Calculated properties

CoCuPt2Ti2Zn2 (space group No. 115) was studied in DFT (r2SCAN), where its DOS(E_F) (with SOC) equals 0.49 per eV per atom and its E_coh (SOC) equals 4.47 eV per atom. Within r2SCAN+rVV10, Ca6GaSb2 (space group No. 189) is found to have a DOS(E_F) (with SOC) of 0.27 per eV per atom. CuLaPt2Ti (space group No. 119) was studied in DFT (r2SCAN), where its DOS(E_F) (with SOC) equals 0.77 per eV per atom and its E_coh (SOC) equals 5.34 eV per atom. Within DFT (r2SCAN), PdPt3Th4 (space group No. 25) is found to have a DOS(E_F) (with SOC) of 0.59 per eV per atom. Zr11Os4 (space group Fm-3m) was studied in DFT (r2SCAN), where its DOS(E_F) (with SOC) equals 0.83 per eV per atom and its E_coh (SOC) equals 6.50 eV per atom. AsGe3Te6 (space group No. 11) was studied in r2SCAN+rVV10, where its DOS(E_F) (with SOC) equals 0.30 per eV per atom. Within DFT (r2SCAN), BaMgSn2 (space group No. 62) is found to have a DOS(E_F) (with SOC) of 0.16 per eV per atom. Within DFT (r2SCAN), AuNb (space group No. 123) is found to have a DOS(E_F) (with SOC) of 0.75 per eV per atom.